CuAuIn2S4 (Fmm2), Au vacancy
functional: r2SCAN with HSE06 band edges
ε(0/-1) − Ev: 0.16 eV
Ec − ε(0/-1): 1.59 eV

C54 RuAl2(111) on a cubic GaSb(110) substrate
functional: r2SCAN+rVV10
interfacial work of separation: 1.41 J/m2
shortest interatomic distance across the interface: 2.43 angstrom
dipole potential step across the interface: -0.26 eV

Ba2Cd2Sb3 (C2/m)
functional: r2SCAN+rVV10
Sb a-axis RMS displacement at 298 K: 0.108 angstrom
√⟨u_b²⟩ of Sb at 298 K: 0.107 angstrom
root-mean-square displacement of antimony along the c axis at 298 K: 0.104 angstrom

Y2ZnS4 (Pnma), hydrogen interstitial, at the chemical potential limit most favorable to the defect
functional: r2SCAN with HSE06 band edges
remark: further charges may be stable
formation energy ΔEf with the Fermi level at the center of the bandgap: 1.39 eV

C9H8Br2O (P2_1/c)
functional: r2SCAN+rVV10
m*_DOS (electrons): 5.6 m₀
CB effective density of states at 300 K: 3.3e+20 cm^-3
energy difference between the first and second conduction bands: 0.00 eV
hole eff. mass: 4.0 m₀
DOS effective mass m*_DOS (holes): 7.2 m₀
effective DOS Nv (T = 300 K): 4.8e+20 cm^-3

LaNiCuAl5 (Imm2)
functional: DFT (r2SCAN)
La 5d electron count per atom (filled states): 2.3
band center ε_5d − EF of occupied La states: -2.48 eV
La 4f electron count per atom (filled states): 0.2
band center ε_4f − EF of occupied La states: -1.63 eV
Ni 3d electron count per atom (filled states): 8.9
band center ε_3d − EF of occupied Ni states: -2.48 eV

PdS2/MoSTe vdW heterojunction
functional: r2SCAN+rVV10 with HSE06 band edges
remark: this method failed a lab check: barrier for holes
hole barrier from MoSTe into PdS2: 1.40 eV

Ca2PbTe3 (I4/mmm)
functional: hybrid DFT (HSE06)
computed lowest direct bandgap: 1.70 eV

γ-Mg2GeO4, n-type conduction
functional: HSE06 + spin-orbit coupling
Seebeck coefficient at 600 K and a carrier concentration of 1e+18 cm⁻³: -447 μV/K
Seebeck coefficient at 600 K and a carrier concentration of 1e+19 cm⁻³: -254 μV/K
Seebeck coefficient at 600 K and a carrier concentration of 1e+20 cm⁻³: -94 μV/K

ZrZnGa (P-6m2)
functional: DFT (r2SCAN)
computed band-gap energy: 0.00 eV

ZnAl2GeN4 (I-42m), Mg on Al's site
functional: r2SCAN with HSE06 band edges
remark: further charges may be stable
ε(0/-1) − Ev: 0.79 eV
Ec − ε(0/-1): 3.44 eV

ZrNbRu2 (P4/mmm)
functional: DFT (r2SCAN)
magnitude of CQ(Nb): 2.08 MHz
highest-frequency Nb NQR line: 0.347 MHz
Ru-site Vzz: 0.70 ×10²¹ V/m²
EFG asymmetry (Ru): 0.00
magnitude of CQ(Ru): 7.84 MHz
highest-frequency Ru NQR line: 2.35 MHz

Ca2RuNiGe2 (P-4m2)
functional: DFT (r2SCAN)
N(E) within ~0.4 eV of EF: 0.587 states/eV per atom

HfSn3 (Cmmm)
functional: DFT (r2SCAN)
volume per atom: 26.4 Å³/atom

Cu2GaAlOSe3 (P1)
functional: DFT (r2SCAN)
effective mass of electrons: 0.14 m₀

ordered CuGaTe1.5S0.5(20-1) (C2), Te termination above Ga, from the bulk band edges
functional: hybrid DFT (HSE06)
surface ionization potential (IP): 5.22 eV